Simulation summary

r2SCAN with HSE06 band edges gives V(Sr) in double perovskite strontium magnesium tungstate (I4/m, tetragonal) (in the growth that favours it most) (remark: further charges may be stable) a formation energy ΔEf with the Fermi level at the center of the bandgap of 1.25 eV. r2SCAN+U gives NbWO5 (P4/n, tetragonal) a modulus of rigidity of 37 GPa and a tensile modulus of 83 GPa. DFT-r2SCAN gives neutral V(Ca) in Sr4CaMn2O6S2 (P-4m2, tetragonal) (Ca-rich) a defect formation energy (no ionic relaxation) of 5.74 eV and a change in total magnetic moment of -2 μ_B. r2SCAN+U+rVV10 predicts that C5H6N2NiO6 (P-1, triclinic) has an elastic stiffness C44 of 28.7 GPa, an elastic stiffness C55 of 34.7 GPa, an elastic stiffness C66 of 9.4 GPa, an elastic stiffness C14 of -7.0 GPa, an elastic stiffness C15 of -18.8 GPa and an elastic stiffness C16 of 0.4 GPa. DFT-PBEsol predicts that NbRh2Al3 (P4/mmm, tetragonal) (+1% biaxial strain in the (001) plane) has a softest optical mode frequency at q = 0 (negative if unstable) of 113.7 cm⁻¹. r2SCAN+rVV10 shifted to the HSE06 gap predicts that KBaVS4 (P21/m, monoclinic) has a theoretical absorption onset energy minus bandgap of 0.21 eV, a lowest photon energy with direct absorption coefficient α_dir ≥ 10 μm⁻¹ of 2.88 eV, a linear absorption coefficient (direct transitions, 589 nm) of 0.00 per μm and a η_max of an ideal 0.5 μm thick solar cell (direct transitions only) of 8.4 %. DFT-r2SCAN gives NaPd2S3 (P-3m1, trigonal) a Na-site Vzz of -0.50 ×10²¹ V/m², an EFG asymmetry (Na) of 0.00, an absolute value of eQV_zz/h at the sodium nucleus of 1.27 MHz, a position of the highest-frequency peak in the sodium NQR spectrum of 0.633 MHz, a S-site Vzz of -4.71 ×10²¹ V/m² and an EFG asymmetry (S) of 0.65. r2SCAN+rVV10 predicts that cubic LiCl(100) on cubic antiperovskite Sr3BiN(100) has a work per unit area to separate the interface into two free surfaces of 0.568 J/m^2, a d_min (film–substrate) of 1.93 Å and a dipole-induced potential shift at the interface of 0.899 eV. r2SCAN0 gives Sb2Se2Te (R3m, rhombohedral) (+0.5% uniaxial strain along [0001]) (remark: doubtful: the step to a band edge, which was taken from another method's bands, may not hold here) a theoretical bandgap energy of 0.9 eV. r2SCAN+U and HSE06 gives CaMn(SeO4)2 (I-4m2, tetragonal) (remark: signs depend on the cell's orientation) a piezoelectric modulus d15 of 10.4 pC/N and a piezoelectric modulus d31 of 0.5 pC/N. DFT-r2SCAN gives SrNiRuP2 (I-4m2, tetragonal) a modulus of rigidity of 39.3 GPa, a tensile modulus of 102 GPa, a Poisson ratio (ν) of 0.30, a crystallographic density Dx of 5.80 g/cm^3, a bulk modulus B of 86.3 GPa and a universal elastic anisotropy index of 0.56. DFT-r2SCAN predicts that Ti5Ru6Al (Immm, orthorhombic) (remark: metallic, and in good metals electrons carry most of the heat) has a Pugh ratio (K/G) of 1.96, a longitudinal wave velocity of 6.74 km/s, a transverse sound velocity of 3.72 km/s, a vm of 4.14 km/s, a TD of 509 K and a minimum lattice thermal conductivity of 1.3 W/m-K. r2SCAN+rVV10 gives tetragonal BiOF(001) on tetragonal CuInS2(110) a work per unit area to separate the interface into two free surfaces of 0.541 J/m^2, a d_min (film–substrate) of 2.16 Å and a dipole-induced potential shift at the interface of -1.02 eV. DFT-r2SCAN predicts that AgBi2IrO6 (R3, rhombohedral) has an Ag-site Vzz of 11.3 ×10²¹ V/m² and an EFG asymmetry (Ag) of 0.00. DD-RSH-CAM predicts that In(Cd) in ordered Mg0.5Cd0.5O (R-3m, rhombohedral) has a (1+/0) level relative to the valence band maximum of 4.02 eV and a (1+/0) level's depth below the conduction band minimum of 0.02 eV. DFT-r2SCAN gives LaMg2Ni2 (I4/mmm, tetragonal) a resistivity × MFP, worst axis of 14.0 ×10⁻¹⁶ Ω m². DFT-r2SCAN predicts that TiPdPt4 (Cmmm) has a resistivity × MFP, worst axis of 15.6 ×10⁻¹⁶ Ω m². r2SCAN with HSE06 band edges gives O(i) in Y2Mo4O15 (P21/c, monoclinic) (in the growth that favours it most) a formation energy (charge 0, Fermi level at VBM) of 2.17 eV, a formation energy (charge -1, Fermi level at VBM) of 4.86 eV and a formation energy (charge -2, Fermi level at VBM) of 8.20 eV. r2SCAN+rVV10 with HSE06 band edges gives Cr on Sn's site in Ag2SnSe3 (Imm2) (in the growth that favours it most) a formation energy ΔEf with the Fermi level at the center of the bandgap of 1.32 eV. DFT-r2SCAN predicts that LaNi2SbAs (P4/nmm, tetragonal) has a CIELAB lightness L* of 74, a colour parameter a* of -2, a yellowness (b*) of 5 and a chroma (C*ab) of 5. DFT-r2SCAN gives Sn0.59In0.36Zn0.05O1.77 glass (remark: a learned potential made the glass) a static relative permittivity of 15.763. r2SCAN+rVV10 gives Fr2LiEuBr6 (Fm-3m) a position of the highest-frequency peak in the bromine NQR spectrum of 39.4 MHz. DFT-r2SCAN predicts that L12 FePt3 (Pm-3m, cubic) (+1.5% uniaxial strain along [110]) (remark: not the ground state; without LO-TO splitting) has a highest phonon wavenumber at q = 0 (without LO–TO splitting) of 187 cm⁻¹. DFT-r2SCAN gives La2CuZnAl6 (P4mm, tetragonal) an elastic stiffness C11 of 152 GPa, an elastic stiffness C12 of 31.0 GPa, an elastic stiffness C13 of 62.6 GPa, an elastic stiffness C33 of 124 GPa, an elastic stiffness C44 of 69.8 GPa and an elastic stiffness C66 of 58.5 GPa. r2SCAN+rVV10 with HSE06 band edges predicts that Br(Te) in InSiTe3 (P-31m, trigonal) (in the growth that favours it most) (remark: further charges may be stable) has a formation energy (charge +1, Fermi level at VBM) of -0.25 eV and a formation energy (charge 0, Fermi level at VBM) of 0.69 eV. DFT-r2SCAN predicts that YCuAl (P-62m, hexagonal) has a plasma frequency along the a axis of 3.6 eV and a plasma energy along the c axis of 4.5 eV. DFT-r2SCAN gives Cs2PdH4F10 (P21/c, monoclinic) a 5p-projected electron count per Cs site in the occupied bands of 6.0, a VBM-referenced center of mass of the occupied Cs 5p partial DOS of -4.35 eV, a 4d-projected electron count per Pd site in the occupied bands of 7.5, a VBM-referenced center of mass of the occupied Pd 4d partial DOS of -3.12 eV, a 1s-projected electron count per H site in the occupied bands of 0.3 and a VBM-referenced center of mass of the occupied H 1s partial DOS of -5.98 eV. DFT-HSE06 predicts that RbAgTl2BrCl3 (Pm, monoclinic) has a theoretical bandgap energy of 3.6 eV. DFT-r2SCAN predicts that Y2V2Ge2C (I4/mmm, tetragonal) has a Ge-site Vzz of -0.91 ×10²¹ V/m², an EFG asymmetry (Ge) of 0.06, an absolute value of eQV_zz/h at the germanium nucleus of 4.31 MHz, a position of the highest-frequency peak in the germanium NQR spectrum of 0.718 MHz, a C-site Vzz of 1.35 ×10²¹ V/m² and an EFG asymmetry (C) of 0.32. DFT-r2SCAN predicts that Cr2Pd4Cu3 (C2/m, monoclinic) has a first-neighbor distance r(Cu–Cu) of 2.58 Å, a distance between the nearest palladium and copper atoms of 2.61 Å, a distance between the nearest chromium and copper atoms of 2.65 Å and a distance between the nearest chromium and palladium atoms of 2.65 Å. r2SCAN+U gives NiFe5O8 (C2/m) a 3d-projected electron count per Ni site in the occupied bands of 8.2, a VBM-referenced center of mass of the occupied Ni 3d partial DOS of -4.10 eV, a 3d-projected electron count per Fe site in the occupied bands of 5.8, a VBM-referenced center of mass of the occupied Fe 3d partial DOS of -6.44 eV, a 2p-projected electron count per O site in the occupied bands of 5.2 and a VBM-referenced center of mass of the occupied O 2p partial DOS of -4.73 eV. vdW-DF-cx predicts that Cs2ZrCl6 (cesium zirconium chloride) (P-3m1, trigonal) (+1.5% uniaxial strain along [1-100]) has a strain energy of 0.401 meV/atom and an applied uniaxial stress (σ > 0 for tension) of 0.402 GPa.